r2SCAN meta-GGA predicts that Sr3Sc2O5Te (space group P4/mmm) has an effective mass of electrons of 0.51 m_0.

r²SCAN+U gives V3TiNa3O8 (space group C2/m) an effective mass of electrons of 2.60 m_0.

r²SCAN+U predicts that ScFeMgO4 (space group Imma) has an effective mass of electrons of 6.30 m_0.

r2SCAN meta-GGA gives Sc2Ag2Sr3O5S2 (space group I4/mmm) an effective mass of electrons of 0.58 m_0.

r2SCAN meta-GGA predicts that Ca2MnN3 (space group C2/c) has an effective mass of electrons of 1.60 m_0.

r2SCAN meta-GGA gives SrHOCl (space group P6_3mc) (biaxial ε∥ = +0.75%, (11-20) plane) an effective mass of electrons of 0.42 m_0.

r²SCAN+rVV10 predicts that NH4HF2 (space group Pmna) has an effective mass of electrons of 0.56 m_0.

DFT (PBEsol) predicts that ZnBeSi2As4 (space group I-42m) has an effective mass of electrons of 0.16 m_0.

rSCAN gives CuAgCa2S2F2 (space group P-4m2) (at the lattice parameters of Sr2AgCuS2F2) an effective mass of electrons of 0.32 m_0.

r²SCAN+rVV10 gives C24H28B2N16O2Sr (space group P-1) an effective mass of electrons of 7.60 m_0.

DFT (PBEsol) gives NbAsO5 (space group P4/nmm) an effective mass of electrons of 0.49 m_0.

r²SCAN+rVV10 gives RbNbOBr2Cl2 (space group C2) an effective mass of electrons of 2.50 m_0.

r2SCAN meta-GGA gives B8P5Sb3 (space group Pm) (remark: doubtful) an effective mass of electrons of 0.36 m_0.

r2SCAN meta-GGA gives high-pressure orthorhombic FeP4 an effective mass of electrons of 0.61 m_0.

r²SCAN+rVV10 gives CuCa2Cs3Cl9 (space group C2/m) an effective mass of electrons of 8.00 m_0.

r²SCAN+D4 predicts that C14H8N2Se3 (space group Pca2_1) (at 4 GPa) has an effective mass of electrons of 2.42 m_0.